First-principles data

Calculations on layered hexagonal aluminum nitride [P6₃/mmc] with PET-MAD-S 1.6 (machine-learned potential) yield a unit cell volume of 39.18 Å³, a number of formula units Z of 2 and a volume per atom of 9.796 Å³.
Calculations on Ti₃WMo₂B₄ [Amm2] with DFT (r2SCAN) yield a unit cell volume of 227.4 Å³ and a number of formula units Z of 2.
With DFT (PBEsol), we obtain for NbCu₂ [I4/mmm] a unit cell volume (Z = 2) of 80.58 Å³ and a volume per atom of 13.43 Å³.
Calculations on zirconium ditelluride [P3̄m1] with r2SCAN+rVV10 yield a unit cell volume of 93.12 Å³ and a number of atoms in the cell of 3.
Calculations on PrNdTe₂ [R3̄m] with r2SCAN+rVV10 yield a unit cell volume (hexagonal axes) of 385.0 Å³ and a number of atoms in the cell of 12.
Calculations on RuBrF₄ [P1] with r2SCAN+rVV10 yield a unit cell volume (12 atoms) of 220.9 Å³ and a volume per atom of 18.41 Å³.
Calculations on cobalt(III) oxide [R3̄] with r2SCAN+U yield a unit cell volume (hexagonal axes, Z = 6) of 275.7 Å³ and a volume per atom of 9.190 Å³.
Calculations on CaI2 [Pbca] with DFT (r2SCAN) yield a unit cell volume of 1022 Å³ and a number of formula units Z of 8.
With DFT (r2SCAN), we obtain for YFe₈Si₄ [I4/mmm] a unit cell volume of 332.8 Å³, a number of atoms in the cell of 26 and a volume per atom of 12.80 Å³.
With DFT (r2SCAN), we obtain for Ga₃AlPN₃ [Pm] a unit cell volume (8 atoms) of 104.6 Å³ and a volume per atom of 13.07 Å³.
With DFT (r2SCAN), we obtain for L12 PuPd₃ a unit cell volume of 70.80 Å³ and a number of atoms in the cell of 4.
Calculations on TmCuGe [P63mc] with DFT (r2SCAN) yield a unit cell volume of 107.5 Å³, a number of atoms in the cell of 6 and a volume per atom of 17.92 Å³.
Calculations on Na₂FeF₅ [C2/c] with r2SCAN+U yield a unit cell volume (32 atoms) of 424.6 Å³ and a volume per atom of 13.27 Å³.
Calculations on ZrTeS [P2₁/m] with r2SCAN+rVV10 yield a unit cell volume (6 atoms) of 169.3 Å³.
Calculations on La13Zn2 [P-1] with DFT (r2SCAN) yield a unit cell volume (15 atoms) of 522.4 Å³.
Calculations on Fe₂PdNi [P4/mmm] with PET-OMat-S (machine-learned potential) yield a unit cell volume (Z = 1) of 50.06 Å³ and a volume per atom of 12.51 Å³.
Calculations on CsZn₄As₃ [P4/mmm] with DFT (r2SCAN) yield a unit cell volume (Z = 1) of 186.1 Å³ and a volume per atom of 23.26 Å³.
Calculations on PbGe3Se4 [Pm] with r2SCAN+rVV10 yield a unit cell volume (Z = 1) of 198.2 Å³.
Calculations on Y₂Mo₄O₁₅ [P2₁/c] with optB86b-vdW yield a unit cell volume of 664.0 Å³, a number of atoms in the cell of 42 and a volume per atom of 15.81 Å³.
With DFT (r2SCAN), we obtain for SrP₃ [C2/m] a unit cell volume of 361.9 Å³ and a number of atoms in the cell of 16.
Calculations on Rb₃IrO₄ [I4/mmm] with DFT (r2SCAN) yield a unit cell volume (Z = 2) of 319.8 Å³ and a volume per atom of 19.99 Å³.
With DFT (r2SCAN), we obtain for MgBeSi₂N₄ [Pc] a unit cell volume of 151.4 Å³, a number of formula units Z of 2 and a volume per atom of 9.460 Å³.
With SevenNet-l3i5 (machine-learned potential), we obtain for ZnTi₄As₄Se [I4/mmm] a unit cell volume of 413.7 Å³ and a number of atoms in the cell of 20.
Calculations on Sr2AsAt [R-3m] with PET-MAD-S 1.6 (machine-learned potential) yield a unit cell volume (hexagonal axes, 12 atoms) of 456.9 Å³.